Computed values

[DD-r2SCANH with spin-orbit coupling] palladium thiophosphate (Pd3P2S8) (P-3m1), geometry: r2SCAN-rVV10: calculated band gap Eg = 2.73 eV; vs measured: optical gap = 2.2 eV (approximate value)
[r²SCAN] As1 Ca1 Mg2 N1 (P4/mmm), using the CaMg2NSb cell parameters: calculated band gap Eg = 0.30 eV
[r²SCAN] Ga3 Li2 Ni1 (P-3m1): calculated band gap Eg = 0.00 eV
[B3PW91] Ag1 Co1 Se2 (C2/m): calculated band gap Eg = 0.87 eV
[GW (G0W0@r2SCAN)] TiPtSi (F-43m), -0.5% biaxial strain in the (001) plane: calculated band gap Eg = 1.34 eV
[HSE] Cs1 Gd1 O2 (R-3m): calculated band gap Eg = 3.95 eV
[M11] copper(I) chromite (CuCrO2) (P63/mmc), +1.5% equibiaxial strain in (0001): calculated band gap Eg = 8.97 eV; vs measured: unstrained CuCrO2 (R-3m): band gap = 3.2 eV
[r²SCAN] Sc4AuGa3 (Pmm2): calculated band gap Eg = 0.00 eV
[G0W0 with spin-orbit coupling] Ga1 Se3 Y1 (Cmc21): calculated band gap Eg = 2.49 eV
[r²SCAN] ytterbium fluoride selenite (Yb(SeO3)F) (P21/c): calculated band gap Eg = 0.57 eV
[HSE] La0.25Y0.75VO4 (I41/amd), random alloy: calculated band gap Eg = 4.50 eV
[rev-vdW-DF2] S1 Se7 Sn3 Zr1 (Cm): calculated band gap Eg = 0.00 eV